O4 S1 Si1 (#33); HSE; calculated E_g (direct) 6.82 eV
aluminum monotelluride (#194); HSE; calculated E_g (direct) 2.46 eV; calculated fundamental gap including spin–orbit effects 1.38 eV; calculated E_g^dir (with SOC) 2.38 eV
Ag2RuF6 (P42/mnm); r²SCAN; calculated E_g (direct) 0.60 eV
cerium actinium oxide Ce₂Ac₂O₇ (#227); HSE; calculated E_g (direct) 4.10 eV; calculated fundamental gap including spin–orbit effects 3.83 eV; calculated E_g^dir (with SOC) 3.83 eV
rock-salt magnesium sulfide (#225); HSE; calculated E_g (direct) 4.89 eV
Bi6 Mg1 O15 P2 (#5); HSE; calculated E_g (direct) 4.20 eV; calculated fundamental gap including spin–orbit effects 3.81 eV; calculated E_g^dir (with SOC) 3.81 eV
Ge1 Mg1 O6 Te1 (#163); HSE; calculated E_g (direct) 4.83 eV; calculated fundamental gap including spin–orbit effects 4.73 eV; calculated E_g^dir (with SOC) 4.83 eV
2H-barium cobaltite; GW (G0W0 from HSE06); calculated E_g (direct) 2.74 eV; calculated fundamental gap including spin–orbit effects 2.66 eV; energy separation between the spin-up and spin-down valence band maxima 0.41 eV; energy separation between the spin-up and spin-down conduction band minima 0.58 eV; quasi-particle pole strength at the valence band top 0.73; quasiparticle renormalization factor Z at the CBM 0.71
C₁₄H₁₇NO₃S (#4); HSE; calculated E_g (direct) 5.22 eV; calculated fundamental gap including spin–orbit effects 5.22 eV
C₉H₁₁ClN₂O (#2); HSE; calculated E_g (direct) 3.69 eV; calculated fundamental gap including spin–orbit effects 3.67 eV
francium copper sulfide FrCu₃S₂ (#164); HSE; calculated E_g (direct) 2.86 eV; calculated fundamental gap including spin–orbit effects 2.63 eV; calculated E_g^dir (with SOC) 2.84 eV
beta-cobalt pyroarsenate (#12); HSE; calculated E_g (direct) 3.85 eV
β-potassium chromate, no spin; r²SCAN; calculated E_g (direct) 3.34 eV
CsBeAs (C2/m); r2SCAN+rVV10; calculated E_g (direct) 2.06 eV
Ca6SiO8 (Fm-3m); HSE; calculated E_g (direct) 4.52 eV; theoretical density 3.25 g/cm^3; ΔE vs. competing phases 157 meV/atom
silver gallium aluminum selenide Ag₂GaAlSe₄ (#82); HSE; calculated E_g (direct) 1.88 eV; calculated fundamental gap including spin–orbit effects 1.84 eV
potassium plutonium chloride K₂Pu₃Cl₈ (#12); HSE; calculated E_g (direct) 0.52 eV
rubidium potassium calcium arsenide RbKCa₂As₂ (#99); HSE; calculated E_g (direct) 2.29 eV; calculated fundamental gap including spin–orbit effects 2.06 eV
potassium thiobenzoate (#15); HSE; calculated E_g (direct) 3.51 eV; calculated fundamental gap including spin–orbit effects 3.49 eV
Cs3 Ge1 Te3 (#15); HSE; calculated E_g (direct) 1.93 eV; calculated fundamental gap including spin–orbit effects 1.80 eV; calculated E_g^dir (with SOC) 1.80 eV
cesium lutetium selenide CsLu₇Se₁₁ (#64); vdW-DF-cx; calculated E_g (direct) 1.42 eV
LuScO2I2 (C2/m); HSE; calculated E_g (direct) 3.76 eV; calculated fundamental gap including spin–orbit effects 3.32 eV; calculated E_g^dir (with SOC) 3.61 eV
As1 Te1 Y1 (#62); HSE; calculated E_g (direct) 0.60 eV; calculated fundamental gap including spin–orbit effects 0.53 eV; calculated E_g^dir (with SOC) 0.56 eV
rubidium lithium beryllium bromide RbLiBeBr₄ (#11); HSE; calculated E_g (direct) 5.35 eV; calculated fundamental gap including spin–orbit effects 5.32 eV